monoclinic MoO₃Sr (space group P2₁/m, #11) | r2SCAN+U | CV at 50 K 17.5 J/(mol K) | CV at 100 K 46.5 J/(mol K) | CV at 200 K 83.0 J/(mol K) | CV at 298 K 100.5 J/(mol K) | CV at 600 K 117.5 J/(mol K) | CV at 1000 K 122.0 J/(mol K)
tetragonal AuPt₂Sr₅ (space group I4/mcm, #140) | r2SCAN | energy above the ground-state hull 0.0 meV atom⁻¹ | cohesive energy (E_coh) 3.71 eV per atom | density of states at the Fermi level 0.58 per eV per atom | unrenormalized Sommerfeld coefficient γ0 10.96 mJ/(mol K²) | ρ 6.80 g/cm3 | heat of formation with spin-orbit effects included -0.714 eV per atom
monoclinic Fe₃HfZn₉ (space group C2/m, #12) | r2SCAN | energy above the ground-state hull 73 meV atom⁻¹ | cohesive energy (E_coh) 2.62 eV per atom | density of states at the Fermi level 0.38 per eV per atom | unrenormalized Sommerfeld coefficient γ0 11.7 mJ/(mol K²) | ρ 8.45 g/cm3 | heat of formation with spin-orbit effects included -0.035 eV per atom
monoclinic CaLaTe₄Y₂ (space group P2/m, #10) | r2SCAN+rVV10 | energy above the ground-state hull 30 meV atom⁻¹ | cohesive energy (E_coh) 4.84 eV per atom | density of states at the Fermi level 0.51 per eV per atom | unrenormalized Sommerfeld coefficient γ0 9.60 mJ/(mol K²) | ρ 5.86 g/cm3 | heat of formation with spin-orbit effects included -1.693 eV per atom
orthorhombic Mg₁₃Sc₁₁ (space group Cmmm, #65) | r2SCAN | energy above the ground-state hull 1 meV atom⁻¹ | cohesive energy (E_coh) 2.81 eV per atom | density of states at the Fermi level 0.80 per eV per atom | unrenormalized Sommerfeld coefficient γ0 45.1 mJ/(mol K²) | ρ 2.41 g/cm3
tetragonal OScTi (110) surface (space group P4/nmm, #129), 4.4 Å thick film | PBEsol+DMFT | electronic specific-heat coefficient γ 4.686 mJ/(mol K²)
TiFeB2 (space group Amm2) | PBEsol+DMFT | electronic specific-heat coefficient γ 34.752 mJ/(mol K²)
tetragonal BGaNb₄ (space group P4/mcc, #124) | r2SCAN | energy above the ground-state hull 22 meV atom⁻¹ | cohesive energy (E_coh) 6.26 eV per atom | density of states at the Fermi level 0.63 per eV per atom | unrenormalized Sommerfeld coefficient γ0 8.94 mJ/(mol K²) | ρ 8.13 g/cm3
hexagonal Ga₃IrSn₂Y₃ (space group P6̄2m, #189) | r2SCAN | energy above the ground-state hull 27 meV atom⁻¹ | cohesive energy (E_coh) 4.62 eV per atom | density of states at the Fermi level 0.22 per eV per atom | unrenormalized Sommerfeld coefficient γ0 4.77 mJ/(mol K²) | ρ 7.67 g/cm3 | heat of formation with spin-orbit effects included -0.785 eV per atom
hexagonal GeLa₂Pd₂Sb (space group P6̄m2, #187) | r2SCAN | energy above the ground-state hull 24 meV atom⁻¹ | cohesive energy (E_coh) 4.87 eV per atom | density of states at the Fermi level 0.48 per eV per atom | unrenormalized Sommerfeld coefficient γ0 6.78 mJ/(mol K²) | ρ 7.73 g/cm3 | heat of formation with spin-orbit effects included -1.119 eV per atom
hexagonal Co₆Si₄Ti (space group P6̄m2, #187) | PBEsol+DMFT | electronic specific-heat coefficient γ 23.76 mJ/(mol K²)
NbNi4Ag (space group F-43m) | r2SCAN | energy above the ground-state hull 70 meV atom⁻¹ | cohesive energy (E_coh) 4.77 eV per atom | density of states at the Fermi level 0.54 per eV per atom | unrenormalized Sommerfeld coefficient γ0 7.56 mJ/(mol K²) | ρ 9.70 g/cm3
tetragonal Au₂CuIn (space group P4/mmm, #123) | r2SCAN | lowest ω_opt(Γ) (< 0 if imaginary) 47.60 cm^-1 | directionally averaged linear coefficient of thermal expansion (CTE) at 300 K 25.90 10⁻⁶/K | average Grüneisen parameter at 300 K 4.091 | heat capacity at constant pressure (300 K) 108.16 J/(mol K) | absolute entropy at 298.15 K 200.88 J/(mol K)
orthorhombic Al₅CuLaPd (space group Imm2, #44) | r2SCAN | energy above the ground-state hull 0.0 meV atom⁻¹ | cohesive energy (E_coh) 4.32 eV per atom | density of states at the Fermi level 0.31 per eV per atom | unrenormalized Sommerfeld coefficient γ0 5.76 mJ/(mol K²) | ρ 5.10 g/cm3
IrO2 (space group P42/mnm) | r2SCAN | CV at 50 K 5.1 J/(mol K) | CV at 100 K 18.0 J/(mol K) | CV at 200 K 38.1 J/(mol K) | CV at 298 K 51.3 J/(mol K) | CV at 600 K 66.9 J/(mol K) | CV at 1000 K 71.7 J/(mol K); vs observed: heat capacity = 57.3 J/(mol K) (298 K)
hexagonal Co₃Ni (space group P6₃/mmc, #194) | PBEsol+DMFT at 600 K with a fixed double counting | relative DMFT spectral weight of the magnetic ions at the poorer gap edge (taken as 0 for no gap or a gap set by a wide band) 0.00 % | electronic heat capacity coefficient by DMFT 88.0 mJ/(mol K²)
LaCrO4(OH) (space group P21/c) | r2SCAN | CV at 50 K 31.2 J/(mol K) | CV at 100 K 69.6 J/(mol K) | CV at 200 K 114.4 J/(mol K) | CV at 298 K 139.2 J/(mol K) | CV at 600 K 172.8 J/(mol K) | CV at 1000 K 184.8 J/(mol K)
tetragonal Al₂CoCuRu₂ (110) surface (space group P4/mmm, #123), 6.1 Å thick film | PBEsol+DMFT | electronic specific-heat coefficient γ 29.718 mJ/(mol K²)
hexagonal Ba₃Fe₂O₉Pt (space group P6₃mc, #186) | r2SCAN+U | entropy of lattice vibrations at 50 K 27 J/(mol K) | entropy of lattice vibrations at 100 K 98 J/(mol K) | entropy of lattice vibrations at 200 K 242 J/(mol K) | entropy of lattice vibrations at 298 K 357 J/(mol K) | entropy of lattice vibrations at 600 K 592 J/(mol K) | entropy of lattice vibrations at 1000 K 777 J/(mol K)
rhombohedral NbTe₈V₃ (space group R3̄m, #166), 2D sheet, thickness of 2 layers | PBEsol+DMFT | electronic specific-heat coefficient γ 132.2 mJ/(mol K²)
Ba2FeZrO6 (space group Fm-3m) | r2SCAN+U | energy above the ground-state hull 48 meV atom⁻¹ | density of states at the Fermi level 0.14 per eV per atom | unrenormalized Sommerfeld coefficient γ0 3.4 mJ/(mol K²) | ρ 6.34 g/cm3
Ta4CTe8 (space group Pbam) | r2SCAN+rVV10 | energy above the ground-state hull 0.0 meV atom⁻¹ | cohesive energy (E_coh) 5.15 eV per atom | density of states at the Fermi level 0.33 per eV per atom | unrenormalized Sommerfeld coefficient γ0 10.1 mJ/(mol K²) | ρ 8.67 g/cm3 | heat of formation with spin-orbit effects included -0.444 eV per atom
SrPt3Bi3 (space group P63/m) | r2SCAN+rVV10 | energy above the ground-state hull 68 meV atom⁻¹ | cohesive energy (E_coh) 4.47 eV per atom | density of states at the Fermi level 0.71 per eV per atom | unrenormalized Sommerfeld coefficient γ0 11.76 mJ/(mol K²) | ρ 12.19 g/cm3 | heat of formation with spin-orbit effects included -0.390 eV per atom
MoAu2Ag (space group P4/mmm) | PBEsol+DMFT | electronic specific-heat coefficient γ 6.528 mJ/(mol K²)
σ-Ta2Al (space group P42/mnm) | r2SCAN | entropy of lattice vibrations at 50 K 8.4 J/(mol K) | entropy of lattice vibrations at 100 K 30.6 J/(mol K) | entropy of lattice vibrations at 200 K 68.1 J/(mol K) | entropy of lattice vibrations at 298 K 94.5 J/(mol K) | entropy of lattice vibrations at 600 K 144.3 J/(mol K) | entropy of lattice vibrations at 1000 K 182.1 J/(mol K)
monoclinic In₂LaN₅Sc₂ (space group C2/m, #12) | PET-OMAD-S (machine-learned potential) | lowest ω_opt(Γ) (< 0 if imaginary) 55.99 cm^-1 | directionally averaged linear coefficient of thermal expansion (CTE) at 300 K 20.72 10⁻⁶/K | average Grüneisen parameter at 300 K 3.409 | heat capacity at constant pressure (300 K) 221.1 J/(mol K) | absolute entropy at 298.15 K 235.2 J/(mol K)
orthorhombic Pd₅Ti (space group Cmmm, #65) | r2SCAN | energy above the ground-state hull 0.0 meV atom⁻¹ | cohesive energy (E_coh) 4.69 eV per atom | density of states at the Fermi level 0.47 per eV per atom | unrenormalized Sommerfeld coefficient γ0 6.60 mJ/(mol K²) | ρ 10.81 g/cm3
Ba3Mn2WO9 (space group P-3m1) | r2SCAN+U | energy above the ground-state hull 10 meV atom⁻¹ | density of states at the Fermi level 0.02 per eV per atom | unrenormalized Sommerfeld coefficient γ0 0.9 mJ/(mol K²) | ρ 7.14 g/cm3 | D(EF) with spin-orbit interaction 0.03 per eV per atom
tetragonal O₄PtSn (space group I4₁md, #109) | r2SCAN, harmonic | r2SCAN first phonon gap ω_top/ω_bottom (no gap = 1) 1.65 | zero-point energy (r2SCAN) 74.2 meV atom⁻¹ | r2SCAN phonon entropy Sph(298 K) 107.4 J/(mol K)
Y3MgAl2 (space group P4/mmm) | r2SCAN | energy above the ground-state hull 28 meV atom⁻¹ | cohesive energy (E_coh) 3.89 eV per atom | density of states at the Fermi level 0.50 per eV per atom | unrenormalized Sommerfeld coefficient γ0 7.08 mJ/(mol K²) | ρ 3.87 g/cm3
triclinic CoMn₃ (space group P1̄, #2) | r2SCAN | energy above the ground-state hull 96 meV atom⁻¹ | cohesive energy (E_coh) 3.68 eV per atom | density of states at the Fermi level 0.55 per eV per atom | unrenormalized Sommerfeld coefficient γ0 5.16 mJ/(mol K²) | ρ 7.17 g/cm3
tetragonal In₅Ir (space group I4/mcm, #140) | a learned potential, harmonic, on a structure that the potential relaxed and DFT didn't | first phononic band gap edge ratio from a machine-learned interatomic potential (upper/lower, 1 when there is no gap) 1.21 | vibrational zero-point energy calculated with a machine learning force field 19.5 meV atom⁻¹ | vibrational entropy at 298 K from a machine-learning potential 268.8 J/(mol K)